DFT results

AuRhS2 (C2/c) by r2SCAN meta-GGA -> vibrational entropy (50 K) 16.8 J/(mol K), vibrational entropy (100 K) 41.2 J/(mol K), vibrational entropy (200 K) 84.8 J/(mol K), vibrational entropy (298 K) 118.0 J/(mol K), vibrational entropy (600 K) 183.2 J/(mol K), vibrational entropy (1000 K) 233.2 J/(mol K)
Ti3IrGa2 (C2/c) by r2SCAN meta-GGA -> energy above hull 73 meV/atom, cohesive energy 5.08 eV/atom, states at Fermi level 0.70 per eV per atom, unenhanced Sommerfeld coefficient 9.90 mJ/(mol K²), density 8.55 g/cm³, formation energy with spin-orbit coupling -0.607 eV/atom